Within r2SCAN+rVV10, CuGa2AsSe2 in I-4m2 is found to have a theoretical density of 5.52 g/cc, a decomposition energy (negative if stable) of 13 meV atom⁻¹ and a cohesion energy of 3.62 eV per atom.

rhombohedral B4C in No. 166 was studied in r2SCAN, where its fixed-lattice dE_CBM/dT at 300 K equals -0.07 meV/K, its zero-point shift ΔE_CBM excluding lattice expansion equals -87 meV and its fixed-lattice ΔE_CBM(300 K) equals -95 meV.

Within r2SCAN+U, orthorhombic CrMo7Nb8O32 in No. 69 is found to have a magnetic moment of 0.00 μB/atom.

orthorhombic Ir2LaNbTa in No. 22 was studied in MACE-MPA-0 (machine-learned potential), where its volume equals 21.5 Å^3/atom.

Sr2MgSbAs in Cmc21 was studied in PBEsol (remark: doubtful), where its mean electronic dielectric constant ε∞ equals 9.619 and its long-wavelength index of refraction (isotropic average) equals 3.102.

Within r2SCAN, monoclinic GaLa3Ni2 in No. 14 is found to have a nearest-neighbour Ni–Ga distance of 2.42 Å and a nearest-neighbour La–Ni distance of 2.72 Å.

monoclinic BaBi in No. 12 was studied in r2SCAN+rVV10, where its worst-axis resistivity scaling figure of merit ρ0 × λ equals 317 ×10⁻¹⁶ Ω m².

Y2RhSb in P21/m was studied in r2SCAN, where its unscreened plasma energy of the conduction electrons equals 1.85 eV, its minimum principal-axis bare plasma energy ħω_p,min equals 1.12 eV, its lowest plasmon frequency equals 14.21 eV, its percentage of solar radiation absorbed by an opaque slab equals 50 %, its daylight transmittance of a 10 nm film equals 28 % and its hyperbolic window width equals 0.00 eV.

Within r2SCAN+rVV10, triclinic Cl2F5Ru in No. 2 is found to have a mean net atomic charge of Ru from Bader analysis of 2.44 e, a mean net atomic charge of Cl from Bader analysis of 0.11 e and a mean net atomic charge of F from Bader analysis of -0.53 e.

Within r2SCAN, tetragonal Mn7Pd9 in No. 139 is found to have a cell parameter a of 8.029 Å, a c of 7.327 Å, a theoretical density of 9.438 g/cc and a ⟨dNN⟩ of 2.679 Å.

triclinic C12H32CuLi2O18 in No. 1 was studied in r2SCAN + SOC, where its Cu orbital magnetic moment (spin quantization axis along [1 0.99 −0.82]) equals 0.023 Bohr magnetons and its Cu orbital magnetic moment (spin quantization axis along [−0.89 1 0.13]) equals 0.025 Bohr magnetons.

A Cu-for-Mg substitution in cubic CdMg3S4 in No. 215 was studied in r2SCAN, against HSE06's band edges, where its donor ionization energy equals 3.16 eV, its acceptor ionization energy ΔEA from the valence band edge equals 1.84 eV, its ionization energy of the deepest defect level, measured from the nearer band edge equals 1.84 eV, its defect luminescence band maximum equals 1.59 eV and its classical barrier for nonradiative carrier capture equals 1.86 eV.

Within r2SCAN+rVV10, the interface between Mg (0001) and Ti-ended Ti2AlC (0001) (211 MAX structure) is found to have a W_sep of 2.66 J/m^2, a work of adhesion (capped at twice the metal surface energy) of 1.33 J/m^2, a Young contact angle θY of 0 ° and an interface spacing of 2.64 Å.

Within r2SCAN+U, monoclinic Ni2O7V2 in No. 12 is found to have an E_above_hull of 51 meV atom⁻¹ and a theoretical density of 4.24 g/cc.

rhombohedral GeLa8S4Se3 in No. 166 was studied in r2SCAN+rVV10, where its density of states at the Fermi energy equals 0.46 per eV per atom.

orthorhombic Au9Ca3Pd2 in No. 71 was studied in r2SCAN, where its interband contribution to ε2 at 0.5 eV equals 82, its interband contribution to ε2 at 0.75 eV equals 39, its interband contribution to ε2 at 1 eV equals 31, its interband contribution to ε2 at 1.25 eV equals 23, its interband contribution to ε2 at 1.5 eV equals 16 and its interband contribution to ε2 at 2 eV equals 13.